With r2SCAN, we obtain for trigonal BaZnO2 (barium zincate) (space group P3121) a direction-averaged coefficient of linear thermal expansion (CLTE) at 300 K of 9.8 ppm/K, an average linear thermal expansion coefficient between 300 and 1000 K of 10.9 ppm/K, an αL (full QHA, 300 K) of 10.2 ppm/K, a thermodynamic Gruneisen parameter (300 K) of 1.25, a thermal pressure coefficient at 300 K of 2.7 MPa/K and a ΔVZP/V_static of 0.66 % of volume. With r2SCAN, we obtain for CaFe2O4-type strontium indate a direction-averaged coefficient of linear thermal expansion (CLTE) at 300 K of 9.3 ppm/K, an average linear thermal expansion coefficient between 300 and 1000 K of 10.5 ppm/K, an αL (full QHA, 300 K) of 9.7 ppm/K, a thermodynamic Gruneisen parameter (300 K) of 1.54, a thermal pressure coefficient at 300 K of 4.0 MPa/K and a ΔVZP/V_static of 0.68 % of volume.